First-principles data

C2H14B2N2 (space group P21/c) by r²SCAN + spin-orbit coupling → valence spin splitting 0.00 meV, valence spin splitting coefficient α 0.00 eV Å, conduction spin splitting 0.00 meV, conduction spin splitting coefficient α 0.00 eV Å
La2YMg6 (space group P6/mmm), (11-20) surface, ending in Mg (out of 3 Mg) over 2 Mg (out of 3 Mg) and La2Y by DFT (r2SCAN) → surface energy 0.93 J/m²
SnCuTi2 (space group I4/mmm) by DFT (r2SCAN) → density 6.92 g/cm³, energy above competing phases 26 meV/atom, cohesive energy 4.42 eV/atom, states at Fermi level 0.29 per eV per atom
PtCu2Y2Sr2BaO10 (space group Cm) by DFT (r2SCAN) → effective density of valence states at 300 K 2.4e+20 per cm³, distance to the next valence band of its spin 0.24 eV, distance to the valence top of the other spin 0.04 eV
Ga2Ni3Ca (space group P6/mmm) by DFT (r2SCAN) → states at the Fermi level per eV per atom of its element (Ca 3d) 0.12, states at the Fermi level per eV per atom of its element (Ni 3d) 0.27, states at the Fermi level per eV per atom of its element (Ga 4s) 0.031, states at the Fermi level per eV per atom of its element (Ga 4p) 0.26
Cu2UO2(PO4)2 (space group C2/m) by r²SCAN+U → electrons per atom (filled shells, P 3p) 1.0, band centre from the valence band top (filled shells, P 3p) -5.12 eV, electrons per atom (filled shells, O 2p) 4.9, band centre from the valence band top (filled shells, O 2p) -2.80 eV
PtY3 (space group Pnma) by DFT (r2SCAN) → net spin moment (with spin-orbit coupling) 0.59 μB per formula unit
BiSbCl6 (space group P1) by r²SCAN+rVV10 → hole density of states mass 2.0 m_e, effective density of valence states at 300 K 7e+19 per cm³, distance to the next valence band 0.37 eV
AcCr3B4O12 (space group R32) by r²SCAN+U → mean Bader basin volume (Cr) 7.8 Å³, mean Bader basin volume (Ac) 19.9 Å³, mean Bader basin volume (B) 1.5 Å³, mean Bader basin volume (O) 12.9 Å³
C10H18O4Pb (space group P-1), electrons by r²SCAN + spin-orbit coupling (remark: The electrons are so heavy that they may hop rather than move in bands, which the calculation assumes) → Seebeck coefficient at 300 K (doping 1e+18 per cm³) -665 μV/K, Seebeck coefficient at 300 K (doping 1e+19 per cm³) -467 μV/K, Seebeck coefficient at 300 K (doping 1e+20 per cm³) -266 μV/K, Seebeck coefficient at 300 K (doping 1e+21 per cm³) -54 μV/K
ordered Cd0.8Zn0.2Se (space group R3m) by r²SCAN + spin-orbit coupling (remark: The undoped crystal's own electrons and holes change the coefficient by 10 μV/K or more up to 10¹⁸ per cm³ at 900 K, and the second set's often at heavier doping and lower temperature too. Those values hang on the gap, and on giving electrons and holes the same relaxation time. r2SCAN usually makes a gap too narrow. HSE06 gives these bands a gap of 1.45 eV) → undoped Seebeck coefficient (600 K) -674 μV/K, undoped Seebeck coefficient (900 K) -457 μV/K
Zn2SrAs2 (space group P-3m1), native As interstitial, in the growth that favours it most by r²SCAN with HSE06 band edges (remark: further charges may be stable) → formation energy with Fermi level at valence band top (charge +3) 2.89 eV, formation energy with Fermi level at valence band top (charge +2) 2.81 eV, formation energy with Fermi level at valence band top (charge +1) 2.62 eV, formation energy with Fermi level at valence band top (charge 0) 3.24 eV, formation energy with Fermi level at valence band top (charge -1) 3.73 eV, formation energy with Fermi level at valence band top (charge -2) 5.73 eV
ordered RuSb1.5P0.5 (space group Pm) by DFT (r2SCAN) → mean phonon frequency (Ru) 190 cm-1, mean phonon frequency (Sb) 153 cm-1, mean phonon frequency (P) 293 cm-1
SrSb2S4 (space group P21/c) by hybrid DFT (HSE06) → calculated least direct gap 2.19 eV, calculated band gap with spin-orbit coupling 2.05 eV, calculated least direct gap with spin-orbit coupling 2.15 eV
ZnRh2Fe (space group P4/mmm) by DFT (r2SCAN) → states at the Fermi level 0.22 per eV per atom
SnAg2TeS2 (space group Cmc2_1) by r²SCAN+rVV10 → vibrational free energy (50 K) 24 meV/atom, vibrational free energy (100 K) 16 meV/atom, vibrational free energy (200 K) -13 meV/atom, vibrational free energy (298 K) -53 meV/atom, vibrational free energy (600 K) -219 meV/atom, vibrational free energy (1000 K) -498 meV/atom
In6Ga6PN9As2 (space group Pm), close pair by BEEF-vdW → calculated gap between filled and empty levels 0.000 eV
HfSiTe (space group P4/nmm), holes by r²SCAN + spin-orbit coupling (remark: The undoped crystal's own electrons and holes change the coefficient by 10 μV/K or more up to 10²¹ per cm³ at 300 K, up to 10²¹ at 600 K and up to 10²¹ at 900 K, and the second set's often at heavier doping and lower temperature too. Those values, of which some even have their sign reversed, hang on the overlap, and on giving electrons and holes the same relaxation time. r2SCAN can close a real gap. HSE06 gives these bands no gap) → Seebeck coefficient at 900 K (doping 1e+18 per cm³) -4 μV/K, Seebeck coefficient at 900 K (doping 1e+19 per cm³) -4 μV/K, Seebeck coefficient at 900 K (doping 1e+20 per cm³) -4 μV/K
NpOCl2 (space group Immm) by r²SCAN+rVV10 → quadrupole coupling size (Cl) 12.5 MHz, highest NQR line (Cl) 6.51 MHz
Mo4ThRb4O16 (space group C2/c), Rb vacancy, site 8f at 0.23 0.25 0.65, in the growth that favours it most by r²SCAN with HSE06 band edges → formation energy with Fermi level in mid gap 0.86 eV
CuLaS2 (space group Pnma) by DFT (r2SCAN) → energy above hull 78 meV/atom, cohesive energy 5.06 eV/atom, density 4.73 g/cm³ [experiment: CuLaS2 (monoclinic, P21/c): density = 5.29 g/cm³ (single crystal, directly measured density)]
Sc2FeGa3 (space group P-1) by DFT (r2SCAN) → states at the Fermi level per eV per atom of its element (Sc 3d) 0.62, states at the Fermi level per eV per atom of its element (Fe 3d) 1.01, states at the Fermi level per eV per atom of its element (Ga 4s) 0.016, states at the Fermi level per eV per atom of its element (Ga 4p) 0.23
Pt14WNb (space group P4/mmm) by DFT (r2SCAN) → states at Fermi level with spin-orbit coupling 0.83 per eV per atom, cohesive energy with spin-orbit coupling 5.65 eV/atom
Hf3As4 (space group C2/m) by hybrid DFT (HSE06) → calculated band gap 0.00 eV
CoPt4 (space group I4/mmm) by DFT (r2SCAN) → density of states within about 0.4 eV of the Fermi level 1.070 states/eV per atom, spin polarisation near the Fermi level -25.99 %, largest spin moment on one atom 2.239 μB
InBiSeS2 (space group P2_1/m), negative charge carriers (e⁻) by HSE06 + spin-orbit coupling → Seebeck coefficient at 300 K (doping 1e+18 per cm³) -395 μV/K, Seebeck coefficient at 300 K (doping 1e+19 per cm³) -208 μV/K, Seebeck coefficient at 300 K (doping 1e+20 per cm³) -80 μV/K, Seebeck coefficient at 300 K (doping 1e+21 per cm³) -9 μV/K
RhLiNa2H6 (space group Fm-3m) by PET-OMAD-S (machine-learned potential) → bulk modulus 41 GPa
Ca2PbFeCl8 (space group P2/m) by hybrid DFT (HSE06) → calculated band gap 3.90 eV
Ir4YSr (space group F-43m) by DFT (r2SCAN) → interband ε2 (3 eV) 10, interband ε2 (5 eV) 5.9
SnPdPr (space group P-62m) by anisotropic Eliashberg theory in r²SCAN → superconducting temperature by anisotropic Eliashberg theory in r2SCAN 0.0 K
chalcopyrite CaGeN2(1 1 0) slab, N-terminated, with CaGe beneath by DFT (r2SCAN) → empty surface states below conduction bottom 0.89 eV, tensile surface stress averaged over directions 0.9 N/m
GdPdBi (space group F-43m) by BEEF-vdW → formation energy -0.89 eV per atom